DFT results

| compound | space group | system | functional | wavenumber below which vibrational modes carry 50% of the heat current [1/cm] | wavenumber below which vibrational modes carry 90% of the heat current [1/cm] |
|---|---|---|---|---|---|
| MgCdGe2As4 | No. 82 | at 300 kelvin | r2SCAN+rVV10 | 33 | 96 |